DFT results

Fm-3m Au(100) on Pnma CsPbBr3(010)
functional: r2SCAN+rVV10
remark: this method failed a lab check: work of separation
work of separation: 0.682 J/m²

Cd(0001) in contact with ZrN(110)
functional: r2SCAN+rVV10
work of separation: 1.98 J/m²
work of adhesion (at most twice the metal's surface energy): 0.92 J/m²
contact angle: 0 degrees
spacing: 2.49 Å

Co₂FeAl(100) (Fm-3m)/SrWO₄(001) (I4₁/a)
functional: r2SCAN+rVV10
remark: this method failed a lab check: work of separation
work of separation: 0.899 J/m²

Sr₂Ru₃O₁₀(10-1) (C2/m)/ZrAl₃(001) (I4/mmm)
functional: r2SCAN+rVV10
work of separation: 5.36 J/m²
shortest distance across: 1.79 Å
contact potential: 0.996 eV

BiVO₄(010) (Pbcn)/CaSnO₃(0001) (R-3)
functional: r2SCAN+rVV10
work of separation: 0.55 J/m²
shortest distance across: 2.50 Å
interface dipole: 0.70 eV

PtGe₂(010) (Pnnm)/CuBS₂(110) (I-42d)
functional: r2SCAN+rVV10
remark: this method failed a lab check: work of separation
work of separation: 0.91 J/m²

MoSi₂(001) (I4/mmm)/KZnF₃(100) (Pm-3m)
functional: r2SCAN+rVV10
remark: this method failed a lab check: work of separation
work of separation: 1.11 J/m²

CoSi(111) (P2₁3)/AlN(0001)A (P6₃mc)
functional: r2SCAN+rVV10
remark: this method failed a lab check: work of separation
work of separation: 4.25 J/m²

La₂SiO₅(100) (P2₁/c)/YNbO₄(010) (C2/c)
functional: r2SCAN+rVV10
work of separation: 1.08 J/m²
shortest distance across: 2.27 Å
interface dipole: -1.70 eV

R-3m As(0001) on P-31c Ti6O(0001)
functional: r2SCAN+rVV10
work of separation: 2.89 J/m²
shortest distance across: 2.56 Å
contact potential: -0.01 eV

CoSi₂(110) (Fm-3m)/KZnF₃(100) (Pm-3m)
functional: r2SCAN+rVV10
remark: this method failed a lab check: work of separation
work of separation: 0.707 J/m²

Mn₃Ga(112) (I4/mmm)/Ag₄SiO₄(110) (P4₂/n)
functional: r2SCAN+rVV10
remark: this method failed a lab check: work of separation
work of separation: 2.45 J/m²

NaF(100) (Fm-3m)/InGaO₃(10-12) (P6₃/mmc)
functional: r2SCAN+rVV10
work of separation: 0.835 J/m²
shortest distance across: 2.18 Å
interface dipole: -3.47 eV

ScNi₂(111) (Fd-3m)/CuS(0001) (P6₃/mmc)
functional: r2SCAN+rVV10
work of separation: 3.94 J/m²
shortest distance across: 2.14 Å
contact potential: 0.03 eV

AgInSe₂(110) (I-42d)/CdSe(110) (F-43m)
functional: r2SCAN+rVV10
work of separation: 0.89 J/m²
shortest distance across: 2.61 Å
interface dipole: 0.11 eV

NaF(100) (Fm-3m)/Ca₃AsN(100) (Pnma)
functional: r2SCAN+rVV10
work of separation: 0.450 J/m²
shortest distance across: 2.28 Å
interface dipole: -0.786 eV

ZrW₂(111) (Fd-3m)/InSb(111)A (F-43m)
functional: r2SCAN+rVV10
remark: this method failed a lab check: work of separation
work of separation: 3.05 J/m²

Pm-3m FeRh(100) on Pm-3m Mg3NF3(100)
functional: r2SCAN+rVV10
remark: this method failed a lab check: work of separation
work of separation: 2.18 J/m²

Pm-3n Mo3Si(100) on P63mc AlN(10-10)
functional: r2SCAN+rVV10
remark: this method failed a lab check: work of separation
work of separation: 2.82 J/m²

NiSi(011) (Pnma)/Bi(01-12) (R-3m)
functional: r2SCAN+rVV10
work of separation: 1.32 J/m²
shortest distance across: 2.65 Å
contact potential: 0.76 eV

ZrSe₃(001) (P2₁/m)/CaMnO₃(001) (Pnma)
functional: r2SCAN+rVV10
work of separation: 0.433 J/m²
shortest distance across: 3.27 Å
interface dipole: -0.285 eV

Immm Sr2PdO3(001) on I41/amd Mg2NF(101)
functional: r2SCAN+rVV10
work of separation: 1.00 J/m²
shortest distance across: 2.02 Å
interface dipole: -0.81 eV

SrPd₅(0001) (P6/mmm)/TiSi₂(001) (Fddd)
functional: r2SCAN+rVV10
work of separation: 4.42 J/m²
shortest distance across: 2.34 Å
contact potential: 1.43 eV

BaCu₂O₂(001) (I4₁/amd)/Na₂Se(111) (Fm-3m)
functional: r2SCAN+rVV10
work of separation: 1.04 J/m²
shortest distance across: 2.20 Å
interface dipole: 0.64 eV

SrCl₂(111) (Fm-3m)/WS₂(0001) (P6₃/mmc), fit 2
functional: r2SCAN+rVV10
work of separation: 0.194 J/m²
shortest distance across: 3.31 Å
interface dipole: -0.00611 eV

Nb₃Te(110) (Pm-3n)/Rh(110) (Fm-3m)
functional: r2SCAN+rVV10
work of separation: 6.18 J/m²
shortest distance across: 2.44 Å
contact potential: -0.97 eV

Ni(001) in contact with HfSiO₄(101)
functional: r2SCAN+rVV10
remark: this method failed a lab check: a work of adhesion's change between two substrates
work of separation: 1.57 J/m²
work of adhesion (at most twice the metal's surface energy): 1.57 J/m²
contact angle: 117 degrees

BeO(10-10) (P6₃mc)/PdSe(100) (P4₂/mbc)
functional: r2SCAN+rVV10
work of separation: 0.46 J/m²
shortest distance across: 2.25 Å
interface dipole: -0.71 eV

PbS(100) (Fm-3m)/SrZrO₃(100) (Pm-3m)
functional: r2SCAN+rVV10
work of separation: 1.25 J/m²
shortest distance across: 2.71 Å
interface dipole: 0.580 eV

Ir(111) on MgB2(10−11) (aluminium diboride structure)
functional: r2SCAN+rVV10
remark: this method failed its lab check
work of separation: 3.98 J/m²
work of adhesion (at most twice the metal's surface energy): 3.98 J/m²
contact angle: 68 degrees

NdSe₂(100) (P2₁/c)/BaTiO₃(100) (P4mm)
functional: r2SCAN+rVV10
work of separation: 0.79 J/m²
shortest distance across: 2.76 Å
interface dipole: -0.81 eV

Ba₃P₁₄(011) (P2₁/c)/AlInN₂(110) (Pmc2₁) [wurtzite (10-10)]
functional: r2SCAN+rVV10
work of separation: 0.75 J/m²
shortest distance across: 1.76 Å
interface dipole: 0.82 eV